4H-SiC, interstitial fluorine atom paired with a native carbon interstitial / HSE06 hybrid DFT (remark: another spin is within 0.1 eV) / net spin moment (charge -1): 0 μB
ordered Hf0.5Zr0.5O2 (Pc), hafnium-site tungsten paired with hafnium-site silicon, an ordered alloy / HSE06 hybrid DFT (remark: some electrons of Si_Hf–W_Hf(-3) may be the host's own) / net spin moment (charge -3): 1 μB
hexagonal BN, nitrogen–boron divacancy / HSE06 hybrid DFT / net spin moment (charge 0): 0 μB / net spin moment (charge -1): 1 μB
monoclinic ZrO2 (P21/c), Ga on Zr's site next to Hf on Zr's site / HSE06 hybrid DFT (remark: the host may rearrange around Ga_Zr–Hf_Zr(+1)) / net spin moment (charge +1): 2 μB
Si2N2O (Cmc2_1), antisite nitrogen on the oxygen sublattice paired with antisite nitrogen on the oxygen sublattice / HSE06 hybrid DFT / net spin moment (charge +2): 0 μB / net spin moment (charge +1): 1 μB / net spin moment (charge 0): 0 μB / net spin moment (charge -2): 0 μB
2H-AlN, aluminum-site scandium paired with aluminum-site germanium / HSE06 hybrid DFT / net spin moment (charge +1): 0 μB / net spin moment (charge -1): 0 μB
tetragonal rutile SnO2, oxygen-site nitrogen paired with tin-site indium / HSE06 hybrid DFT / net spin moment (charge +3): 1 μB / net spin moment (charge -1): 1 μB
alpha-quartz SiO2, silicon vacancy defect paired with silicon-site hafnium / HSE06 hybrid DFT (remark: the host may rearrange around Hf_Si–v_Si(-1); Hf_Si–v_Si can rearrange into a lower defect) / net spin moment (charge -1): 1 μB
diamond-cubic Ge (Fd-3m), silicon on a lattice site paired with sulfur on a lattice site / HSE06 hybrid DFT / net spin moment (charge +2): 0 μB / net spin moment (charge +1): 1 μB / net spin moment (charge 0): 0 μB
2H-WSe2, selenium-site oxygen paired with selenium-site chlorine / HSE06 hybrid DFT / net spin moment (charge +1): 0 μB / net spin moment (charge 0): 1 μB
zinc blende ZnSe (F-43m), zinc-site lithium / HSE06 hybrid DFT / net spin moment (charge -1): 0 μB
β-Ga2O3 (C2/m), In on Ga's site next to interstitial H / HSE06 hybrid DFT / net spin moment (charge +1): 0 μB
zircon-type ZrSiO4, silicon-site aluminum paired with silicon-site aluminum / HSE06 hybrid DFT (remark: Al_Si–Al_Si(+2) can rearrange into a lower defect; the host may rearrange around Al_Si–Al_Si(+2)) / net spin moment (charge +2): 2 μB
corundum (Al2O3), interstitial copper atom paired with oxygen-site carbon / HSE06 hybrid DFT (remark: the host may rearrange around C_O–Cu_i(+3); a level of C_O–Cu_i may be missing) / net spin moment (charge +3): 0 μB
ferroelectric orthorhombic HfO2, hafnium-site aluminum paired with hafnium-site aluminum / HSE06 hybrid DFT / net spin moment (charge -2): 0 μB
zircon-type HfSiO4, antisite silicon on the hafnium sublattice paired with silicon-site phosphorus / HSE06 hybrid DFT / net spin moment (charge +1): 0 μB / net spin moment (charge 0): 1 μB
CuAu-I ordered In0.5Ga0.5As (P-4m2), gallium vacancy defect paired with arsenic-site sulfur, an ordered alloy / HSE06 hybrid DFT / net spin moment (charge -1): 1 μB / net spin moment (charge -2): 0 μB
hexagonal La2O3 (P-3m1), Si on La's site next to a vacancy of O / HSE06 hybrid DFT / net spin moment (charge +3): 0 μB / net spin moment (charge +2): 1 μB / net spin moment (charge +1): 0 μB / net spin moment (charge -1): 0 μB
α-quartz GeO2 (P3_121), germanium-site magnesium / HSE06 hybrid DFT (remark: the host may rearrange around Mg_Ge(+2); another spin is within 0.1 eV) / net spin moment (charge +2): 4 μB
rhombohedral LaAlO3 (R-3c), interstitial H / HSE06 hybrid DFT / net spin moment (charge +1): 0 μB / net spin moment (charge -1): 0 μB
InGaZnO4 (P2/m), interstitial fluorine atom paired with indium-site tin, an ordered alloy / HSE06 hybrid DFT (remark: Sn_In–F_i(+2) can rearrange into a lower defect; Sn_In–F_i can rearrange into a lower defect) / net spin moment (charge +2): 0 μB
wurtzite ZnO, zinc vacancy defect paired with oxygen-site nitrogen / HSE06 hybrid DFT (remark: N_O–v_Zn can rearrange into a lower defect) / net spin moment (charge +1): 2 μB / net spin moment (charge -2): 1 μB
beta-Si3N4 (P63/m), Al on Si's site next to Hf on Si's site / HSE06 hybrid DFT (remark: some electrons of Al_Si–Hf_Si(-2) may be the host's own) / net spin moment (charge -2): 1 μB